- Ba2PdSe in R-3m: DFT (PBEsol) unit-cell volume (hexagonal axes) 409.6 Å³, number of atoms in the cell 12
- CdAu(CN)3 in P2_1/m: r2SCAN meta-GGA unit-cell volume 286.9 Å³, number of formula units Z 2, volume per atom 17.93 Å³
- ordered InI0.5Br0.5 in P-1: r2SCAN+D3(BJ) (remark: doubtful: it relaxed to a cell whose proportions differ from the given one's by over 8%) unit-cell volume 316.4 Å³, number of atoms in the cell 8, volume per atom 39.55 Å³
- LuOs2Si2 in I4/mmm: DFT (PBEsol) unit-cell volume 161.1 Å³, number of formula units Z 2
- CaNi(CN)2 in R-3m: r2SCAN+rVV10 unit-cell volume (hexagonal axes, Z = 3) 283.7 Å³
- Lu2NiAg in P4/mmm: r2SCAN meta-GGA unit-cell volume 79.56 Å³, number of formula units Z 1
- ZrZnIn in P6_3/mmc: r2SCAN+rVV10 unit-cell volume (6 atoms) 114.7 Å³
- Fe2NiSi in F-43m: optB88-vdW unit-cell volume (16 atoms) 179.4 Å³, volume per atom 11.21 Å³
- AgReO3 in F-43m: r2SCAN meta-GGA unit-cell volume (80 atoms) 1084 Å³
- Mn2NiAu in P4/mmm: PET-OMat-S (machine-learned potential) unit-cell volume (Z = 1) 57.02 Å³, volume per atom 14.25 Å³
- rock-salt yttrium arsenide: PET-OMat-S (machine-learned potential) unit-cell volume (Z = 4) 198.2 Å³
- Ni2PtTe6 in C2/m: r2SCAN+rVV10 unit-cell volume (Z = 2) 421.7 Å³